* orthorhombic MoAgCu2 (Pmm2): PET-OMAD-S (machine-learned potential) cell volume (4 atoms) 55.39 Å³, volume per atom 13.85 Å³
* orthorhombic ZrTiSe2S2 (Cmmm): DFT (PBEsol) unit cell volume 266.3 Å³, number of formula units Z 2
* orthorhombic Ca2Mg2SiGe (Pmc2_1): r2SCAN+D3(BJ) unit cell volume (12 atoms) 270.8 Å³, volume per atom 22.57 Å³
* orthorhombic KBiZr2O6 (Pmm2): DFT (PBE) unit cell volume 148.3 Å³, number of formula units Z 1
* Zr4CoAg (I422): EAM (force field) unit cell volume (12 atoms) 239.4 Å³, volume per atom 19.95 Å³
* Ta2OsPtSn2 (I-42d): r2SCAN meta-GGA volume of the unit cell (24 atoms) 481.2 Å³, volume per atom 20.05 Å³
* orthorhombic Hf3MoC4 (Pmmm): DFT (PBEsol) unit cell volume (8 atoms) 92.91 Å³
* tetragonal TiNbO4 (I4_1md): DFT (PBE) unit cell volume (Z = 4) 273.6 Å³, volume per atom 11.40 Å³
* triclinic Sb2SnSe5 (P1): SevenNet-l3i5+D3(BJ) (machine-learned potential) conventional cell volume (8 atoms) 250.2 Å³, volume per atom 31.28 Å³
* YSi2 (P6/mmm): r2SCAN meta-GGA unit cell volume 57.27 Å³, number of formula units Z 1
* orthorhombic AlB2N3 (Fmm2): rev-vdW-DF2 cell volume 241.5 Å³, number of formula units Z 4
* monoclinic Li2CaAsP (Cm): DFT (PBEsol) (remark: doubtful: it relaxed to a cell whose proportions differ from the given one's by over 8%) cell volume V (30 atoms) 536.2 Å³
* rhombohedral LiFeTi2O6 (R3): MACE-MPA-0 (machine-learned potential) (remark: not the ground state) cell volume (hexagonal axes, 30 atoms) 312.7 Å³
* AlV4S8 (F-43m): rev-vdW-DF2 volume of the conventional unit cell 885.0 Å³, number of formula units Z 4
* Ba2Pd2Cu (C2/c): r2SCAN meta-GGA conventional cell volume 509.4 Å³, number of formula units Z 4
* HfAl2Ge (I4/mmm): r2SCAN meta-GGA volume of the unit cell (Z = 2) 135.1 Å³
* GdMg8Ru (P4/mmm): r2SCAN meta-GGA cell volume (Z = 2) 440.8 Å³
* La5Se4S (I4/mmm): r2SCAN+rVV10 conventional cell volume 550.8 Å³, number of atoms in the cell 20
* rhombohedral Ba2AuSi (R3m): r2SCAN+rVV10 volume of the conventional unit cell (hexagonal axes) 463.0 Å³, number of atoms in the cell 12, volume per atom 38.58 Å³
* hexagonal InCu2 (P6/mmm): MACE-MPA-0 (machine-learned potential) conventional cell volume (Z = 1) 46.28 Å³
* monoclinic Fe2Co (C2/m): SevenNet-l3i5 (machine-learned potential) unit cell volume (Z = 2) 69.97 Å³
* orthorhombic AuCuPdSn (Ama2): PET-OMat-S (machine-learned potential) volume of the conventional unit cell 269.2 Å³, number of formula units Z 4, volume per atom 16.82 Å³
* orthorhombic Cd2MgSe2Te (Immm): HSE06 hybrid DFT volume of the unit cell (Z = 2) 287.0 Å³
* tetragonal Sr3Hf2SnO9 (P4/mmm): r2SCAN meta-GGA unit-cell volume (Z = 1) 205.7 Å³, volume per atom 13.71 Å³
* Zr2CS MAX phase: PET-OMAD-S (machine-learned potential) volume of the unit cell (8 atoms) 120.2 Å³
* tetragonal Mo8Si3Ge (P422): DFT (PBEsol) volume of the unit cell 173.2 Å³, number of formula units Z 1, volume per atom 14.43 Å³
* hexagonal SnGe (P6_3/mmc): DFT (PBEsol) unit cell volume 93.43 Å³, number of atoms in the cell 4
* tetragonal LiFeS2 (I-42d): r2SCAN+rVV10 cell volume V 310.6 Å³, number of formula units Z 4
* trigonal RbNaZn2P2 (P-3m1): HSE06 hybrid DFT cell volume V 139.8 Å³, number of formula units Z 1
* orthorhombic RbYbBr3 (Pnma): r2SCAN+rVV10 unit cell volume 679.8 Å³, number of formula units Z 4
* orthorhombic SrYAgSeTe2 (Cmcm): SevenNet-0 (machine-learned potential) unit cell volume (24 atoms) 701.9 Å³, volume per atom 29.24 Å³
* monoclinic PbSnS2 (C2/m): SOGGA11 unit-cell volume (16 atoms) 389.7 Å³